At the PBE level, indium antimonide (InSb) (space group Pmmn, No. 59) shows a unit cell volume of 115.4 Å³ and a number of atoms in the cell of 4.
According to r2SCAN+rVV10, aluminum niobium molybdenum oxide (AlNbMoO₆) (space group Cmmm, No. 65) has a unit cell volume (Z = 4) of 377.3 Å³.
At the r2SCAN+rVV10 level, SnGeO4 (space group Cmmm) shows a unit cell volume of 127.8 Å³, a number of atoms in the cell of 12 and a volume per atom of 10.65 Å³.
According to PBEsol, PdSeS (space group P2₁/c, No. 14) has a unit cell volume (Z = 4) of 242.9 Å³.
According to HSE06, potassium indium selenide (KInSe₂) (space group R3̄m, No. 166) has a unit cell volume (hexagonal axes, 12 atoms) of 328.7 Å³ and a volume per atom of 27.39 Å³.
At the HSE06+D3 level, Al2TeSe4 (space group I4/m) shows a unit cell volume (14 atoms) of 336.3 Å³.
At the r2SCAN+D3 level, neodymium vanadium oxide (NdVO₄) (space group I4₁/amd, No. 141) shows a unit cell volume (Z = 4) of 346.1 Å³ and a volume per atom of 14.42 Å³.
At the r²SCAN level, lithium rhenium oxide (LiReO₄) (space group I4̄, No. 82) shows a unit cell volume of 298.8 Å³ and a number of formula units Z of 2.
According to PBEsol, KO₃Cl phase II has a unit cell volume (hexagonal axes, 15 atoms) of 243.5 Å³.
According to MACE-MPA-0 (machine-learned potential), AuCu2 (space group I4/mmm) has a unit cell volume (6 atoms) of 84.83 Å³.
At the PBE level, Co2AlCu (space group P-6m2) shows a unit cell volume of 47.53 Å³ and a number of atoms in the cell of 4.
According to PET-MAD-S 1.6 (machine-learned potential), HfTa₂CN₂ (space group P3m1, No. 156) has a unit cell volume (Z = 1) of 67.40 Å³.
At the r2SCAN+U level, FeO(OH) (space group Pca2₁, No. 29) shows a unit cell volume of 127.2 Å³, a number of atoms in the cell of 16 and a volume per atom of 7.950 Å³.
According to SG4, Ba₈P₄SO (space group C2/m, No. 12) has a unit cell volume (Z = 2) of 930.1 Å³.
At the r²SCAN level, LiVOF4 (space group P-1) shows a unit cell volume (Z = 2) of 163.2 Å³.
According to SCAN, tin carbide (SnC) (space group P6₃/mmc, No. 194) has a unit cell volume of 62.85 Å³ and a number of atoms in the cell of 4.